Computed values

* O₂₄P₆Sb₂Ti₃V (R3, No. 146): r2SCAN+U elastic constant (C15) 0.9 GPa
* CoI₄Rb₂ (P2₁/m, No. 11): r2SCAN+U+rVV10 and HSE06 strongest infrared line 211 cm-1, strongest infrared line's intensity 60.0 km/mol, total infrared intensity 325 km/mol, highest polar longitudinal frequency 220 cm-1